Calculations on Ca2Pd3Ag in R-3m with DFT-r2SCAN (remark: metallic, and in good metals electrons carry most of the heat) yield an electronic part of the thermal conductivity at 300 K derived from the electrical resistivity via the W–F law of 72 W m⁻¹ K⁻¹, a B/G ratio of 2.53, a longitudinal sound velocity of 4.45 km s⁻¹, a S-wave velocity VS of 2.27 km s⁻¹, a mean acoustic wave velocity of 2.54 km s⁻¹, a T_Debye of 281 K and a lower limit of lattice thermal conductivity of 0.69 W m⁻¹ K⁻¹.